Simulation summary

* Sr4CrFeO6 (space group C2/m), +1.6% uniaxial strain along [001]: r2SCAN largest atomic spin magnetic moment 3.505 Bohr magnetons, strain energy per atom 1.173 meV per atom, applied uniaxial stress (σ > 0 for tension) 1.865 GPa
* WNi₂Pt (space group I-4m2, #119): r2SCAN shear modulus 109 GPa, tensile modulus 290 GPa, transverse contraction ratio 0.33, theoretical density 16 g/cm3, bulk modulus of elasticity 287 GPa, A_U 1.1
* InPbCrF₆ (space group P3, #143): HSE06 net magnetic moment μ 0.33 μB/atom
* PbDyAgCl6 (space group P-31c): HSE06 (remark: 4f levels left out) computed VBM–CBM gap 4.39 eV
* Ni(SeO₃)₂ (space group P2₁/c, #14): r2SCAN+U distance to the convex hull 117 meV per atom, theoretical density 4.43 g/cm3
* ZnIn₅Sn₂O₁₂ (space group I2₁2₁2₁, #24): r2SCAN net magnetic moment μ 0.00 μB/atom
* HfVO₄ (space group C2/m, #12): r2SCAN bulk modulus K 151 GPa
* barium magnesium fluoride (space group Cmc2₁, #36): AM05 elastic stiffness constant C33 92.9 GPa, elastic stiffness constant C44 19.9 GPa, elastic stiffness constant C66 29.3 GPa